DFT results

Ca3Sn2O7 (calcium tin oxide) [Cmc2_1] by r2SCAN with independent particles and HSE06's gap, at 589 nm => Δn at 589 nm (for hν < direct Eg) 0.006, refractive index n at 589 nm (below the direct band gap) 1.91